At the r²SCAN+rVV10 level, TeS2O8 in C2/m shows a modulus of elasticity in shear of 11.0 GPa, a Young's modulus of 28.8 GPa, a Poisson's ratio of 0.31, a calculated density of 3.63 g/cm^3, a bulk modulus of 16.6 GPa and a universal anisotropy index (5G_V/GR + KV/KR − 6) of 27.

According to r2SCAN meta-GGA, Mg3SnN in Pm-3m, no. 221 has a 400–700 nm absorption cross section per volume of a sphere in water in the small-particle limit of 18 μm²/μm³ and a 700–1350 nm absorption cross section per volume of a sphere in water in the small-particle limit of 15 μm²/μm³.

According to vdW-DF-cx, CuAgAl2S2Te2 in P1, no. 1 has a hole effective mass (harmonic mean over directions) of 0.384 m_e.

According to r2SCAN meta-GGA, VRuGe in P-3m1, no. 164 has an electric field gradient Vzz at Ru of 2.02 ×10²¹ V/m², an asymmetry parameter η of the Ru EFG tensor of 0.00, an absolute value of eQV_zz/h at the ruthenium nucleus of 22.5 MHz, a highest Ru NQR frequency of 6.75 MHz, an electric field gradient Vzz at Ge of 0.69 ×10²¹ V/m² and an asymmetry parameter η of the Ge EFG tensor of 0.00.

According to SevenNet-l3i5+D3(BJ) (machine-learned potential), Ba3Mg2Cu2As4 in P-3m1, no. 164 has a cell volume per atom of 25.4 Å^3/atom.

According to r²SCAN+rVV10 with HSE06 band edges, a cubic SrMg (100) contact on hexagonal BeO (10-10) (remark: this method failed a lab check: a barrier's change between two metals on one substrate) has a ΦBn of 3.77 eV and a ΦBp of 5.82 eV.

According to r²SCAN+rVV10, Sn5GeSb4 in I4/mmm, no. 139 has a Ge 4p orbital occupancy per atom of 2.7, a centroid of the occupied Ge 4p PDOS (EF = 0) of -2.70 eV, a Sb 5s orbital occupancy per atom of 1.7, a centroid of the occupied Sb 5s PDOS (EF = 0) of -9.13 eV, a Sb 5p orbital occupancy per atom of 3.3 and a centroid of the occupied Sb 5p PDOS (EF = 0) of -2.96 eV.

At the r²SCAN+U level, Sr6YCr(BO3)6 in R-3 shows an opposite-spin valence band edge below the VBM of 0.48 eV and an opposite-spin conduction band edge above the CBM of 0.69 eV.

According to HSE06 hybrid DFT, Ni2PtO4 in Cmmm, no. 65 has a largest atom-resolved magnetic moment of 1.71 Bohr magnetons, a net magnetization of 0.00 T and a lowest energy among non-FM spin configurations, referenced to FM of -79 meV per magnetic atom.

According to r2SCAN meta-GGA, the Ni3IrGe4 (10-1) surface in Pm, no. 6 (non-spin-polarized) has a γ_surf of 1.56 J m-2.

At the DFT (PBEsol) level, MnPd11 in Immm, no. 71 (spin-polarized, FM) shows a lattice constant a of 3.865 Å, a lattice parameter b of 7.747 Å, a length of lattice vector c of 11.60 Å, a calculated density of 11.72 g/cm^3 and a mean distance to the closest neighbouring atom of 2.707 Å.

At the r²SCAN shifted to the HSE06 gap level, Eu2GdSbO6 in I4/m shows a computed absorption onset relative to the band gap of 0.32 eV, a direct optical absorption onset E_onset at 10 μm⁻¹ of 3.93 eV, a direct optical absorption coefficient α at λ = 589 nm of 0.00 per μm and an ideal PCE at 0.5 μm absorber thickness (direct transitions only) of 8.1 %.

At the r2SCAN meta-GGA level, Pt5AlP in P4/mmm, no. 123 shows a cell volume per atom of 14.9 Å^3/atom.

At the r2SCAN meta-GGA level, TiTa2Al2 in P4/mbm, no. 127 shows an absolute value of eQV_zz/h at the tantalum nucleus of 623 MHz, a highest Ta NQR frequency of 132 MHz, an electric field gradient Vzz at Al of 0.54 ×10²¹ V/m², an asymmetry parameter η of the Al EFG tensor of 0.15, an absolute value of eQV_zz/h at the aluminum nucleus of 1.93 MHz and a highest Al NQR frequency of 0.576 MHz.

At the r²SCAN+U level, K2UWO6 in I4/mmm, no. 139 shows a U-projected spin moment magnitude from a calculation with spin-orbit coupling of 0.81 Bohr magnetons and a W-projected spin moment magnitude from a calculation with spin-orbit coupling of 0.38 Bohr magnetons.

At the HSE06 with spin–orbit coupling level, free carriers (electrons) in CaAg6F8 in R-3, no. 148 shows a thermopower at 900 K for a doping level of 1e+18 cm⁻³ of -560 μV K⁻¹, a thermopower at 900 K for a doping level of 1e+19 cm⁻³ of -363 μV K⁻¹ and a thermopower at 900 K for a doping level of 1e+20 cm⁻³ of -177 μV K⁻¹.

According to r2SCAN meta-GGA, NaCaGd2Y3O5Br2Cl4 in Cm has a modulus of elasticity in shear of 19 GPa and a Young's modulus of 47 GPa.

According to r²SCAN and r²SCAN+rVV10, HgZnTe2 in I-42d, no. 122 has an electronic part of the relative permittivity (εel) of 10.3, a phonon contribution to the static permittivity of 5.35, a refractive index n of 3.22, a double refraction of 0.044, a reflectance R (hν < Eg) of 0.276 and an optical polarizability of 22.5 Å³ per formula unit.

At the r²SCAN with spin–orbit coupling level, FrLuO2 in P63/mmc, no. 194 shows a spin splitting of the valence band of 0.00 meV, a valence-band spin-splitting strength αv of 0.00 eV Å, a magnitude of the conduction-band spin splitting of 0.00 meV and a SOC-induced spin-splitting parameter α (conduction band) of 0.00 eV Å.

At the r²SCAN+rVV10 level, RbCuMgTe2 in Cmme, no. 67 shows a ΔE_hull of 81 meV per atom, a cohesive energy (E_coh) of 3.15 eV atom⁻¹, a calculated density of 4.44 g/cm^3 and a formation energy E_f calculated with spin–orbit coupling (SOC) of -0.787 eV atom⁻¹.

At the r2SCAN meta-GGA level, ZrPd3Zn2 in P-3m1, no. 164 shows a N(EF) of 0.50 per eV per atom.

According to G0W0@r²SCAN, spinel cadmium indate in Fd-3m, no. 227 has a computed G₀W₀ quasiparticle band gap of 2.83 eV.

According to r²SCAN+rVV10, sumanene (C21H12) has a nearest-neighbour C–H distance of 1.08 Å and a nearest-neighbour spacing d(C–C) of 1.38 Å.

According to r²SCAN+rVV10, HfMn8Al3 in P3m1 (remark: doubtful) has a density of states within about 0.4 eV of the Fermi energy of 0.794 states/eV per atom, a spin polarization P close to the Fermi level of -36.85 % and a largest on-site spin moment of 3.269 Bohr magnetons.

At the r2SCAN meta-GGA level, BaMgIn in P4/nmm, no. 129 shows a wavelength at the reflectance minimum of 480 nm and a minimum reflectance of the dip of 36 %.

At the r2SCAN meta-GGA level, Ti3Sn7O20 in Cmmm, no. 65 shows an electronic part of the relative permittivity (εel) of 4.80, a wavenumber of the lowest optical phonon at the Γ point of 76 cm-1 and a highest zone-centre phonon wavenumber with the longitudinal-optical (LO) correction of 773 cm-1.

At the LMBJ level, AlBNAs in R3m, no. 160 shows a hole effective mass (harmonic mean over directions) of 0.329 m_e.

According to r2SCAN meta-GGA, Cd2FeSbO6 in P21/c has a largest atom-resolved magnetic moment of 3.93 Bohr magnetons, a net magnetization of 0.00 T and a lowest energy among non-FM spin configurations, referenced to FM of -32 meV per magnetic atom.

At the r²SCAN+rVV10 level, hexagonal WC (10-10) deposited on hexagonal CdSe (11-20) (remark: this method failed a lab check: work of separation) shows an interfacial work of separation of 0.75 J m-2.

At the r2SCAN meta-GGA level, Ti2Ta2In in I4/mmm, no. 139 shows an energy below which phonons contribute half of the electrical resistivity at 77 K of 13 meV.

At the r2SCAN meta-GGA level, a substitutional Au impurity at the Pd site in SrCa2YPd in P2/m, no. 10 (on 1 of 6 sublattice sites) shows a density of states within about 0.4 eV of the Fermi energy of 0.891 states/eV per atom.

At the r²SCAN+U level, Ra2CrTaO6 in Fm-3m, no. 225 shows a Cr 3d orbital occupancy per atom of 4.1, a VBM-referenced center of mass of the occupied Cr 3d partial DOS of -2.22 eV, a Ta 5d orbital occupancy per atom of 2.5, a VBM-referenced center of mass of the occupied Ta 5d partial DOS of -3.69 eV, an O 2p orbital occupancy per atom of 5.1 and a VBM-referenced center of mass of the occupied O 2p partial DOS of -2.38 eV.